Simulation summary

Crystal & Symmetry & Case & Method & Bulk modulus [GPa] & lab value \\
\hline
Co(C$_{10}$H$_{8}$N$_{2}$)(C$_{2}$O$_{4}$) & No. 5 & - & r²SCAN+rVV10 & 26 & - \\
Nb$_{6}$RhIr & No. 200 & - & r2SCAN meta-GGA & 223 & - \\
GaScAl$_{3}$N$_{5}$ & No. 1 & - & DFT (PBEsol) & 184 & - \\
Mn$_{4}$Fe$_{2}$Ga$_{3}$ & No. 12 & - & r2SCAN meta-GGA & 109 & - \\
cesium manganese tribromide (CsMnBr$_{3}$) & No. 194 & - & r²SCANh & 15 & - \\
MgNiP & No. 129 & - & r2SCAN meta-GGA & 116 & - \\
sodium bromate & P2$_1$3, no. 198 & - & revTPSS & 24 & bulk modulus 30.8 GPa (298 K, adiabatic) \\
BiMg$_{2}$MnO$_{6}$ & No. 146 & - & r²SCAN+U & 153 & - \\
alpha-arsenic & - & - & optB88-vdW, Reuss's bound, as under hydrostatic pressure & 28 & bulk modulus 63.1 GPa (298 K) \\
La$_{4}$Sc$_{3}$InO$_{12}$ & No. 2 & - & MACE-MPA-0 (machine-learned potential) & 152 & - \\
Y$_{5}$NbWO$_{12}$ & No. 5 & - & r2SCAN meta-GGA & 168 & - \\
Pd$_{2}$P & No. 36 & - & MACE-MPA-0 (machine-learned potential) & 139 & - \\
InGaAlAs3 & P3m1 & - & PET-MAD-S 1.6 (machine-learned potential) & 62 & - \\
Ni$_{4}$InSe$_{8}$ & No. 216 & - & r2SCAN meta-GGA & 60 & - \\
Mg4Zr & I4/mmm & - & r2SCAN meta-GGA & 50 & - \\
MgGe(SO$_{4}$)$_{3}$ & No. 161 & - & r2SCAN meta-GGA & 77 & - \\
β-silicon carbide & - & - & r2SCAN meta-GGA & 227 & bulk modulus 224 GPa (β (cubic)) \\
K$_{2}$SrTe$_{2}$ & No. 164 & - & r²SCAN+rVV10 & 22 & - \\
Ti$_{2}$NbN$_{3}$ & No. 71 & - & r2SCAN meta-GGA & 306 & - \\
ScTaCoRu & P4mm & - & r2SCAN meta-GGA & 166 & - \\
Cu$_{2}$WMoO$_{8}$ & No. 2 & - & DFT (PBEsol) & 100 & - \\
ZnThN$_{2}$ & No. 59 & - & PET-OMat-S+D3(BJ) (machine-learned potential) & 105 & - \\
RhPt$_{2}$Zn$_{3}$ & No. 123 & - & r2SCAN meta-GGA & 199 & - \\
Ti$_{3}$Se$_{2}$Te$_{4}$ & No. 164 & at the lattice parameters of Zr$_{3}$Se$_{2}$Te$_{4}$ & rVV10 & 15 & - \\
FeAs$_{2}$O$_{6}$ & No. 162 & - & r²SCAN+U & 163 & - \\
Sr$_{4}$PtAu & No. 123 & - & r2SCAN meta-GGA & 31 & - \\
CaCo2O4 & Pmmn & - & r²SCAN+U & 164 & - \\
VSn$_{2}$S$_{6}$ & No. 148 & - & HSE06+D3(BJ) & 46 & - \\
Ta$_{3}$Cu$_{2}$N & No. 213 & - & r2SCAN meta-GGA & 237 & - \\
Zr$_{6}$CdIn & No. 200 & periodic 1/1 multilayer & PET-OMAD-S (machine-learned potential) & 97 & - \\
Fe$_{3}$Pt$_{4}$Cu & No. 123 & - & r2SCAN meta-GGA & 216 & - \\
Sc10Ga3Bi3 & P-62m & - & r2SCAN meta-GGA & 75 & - \\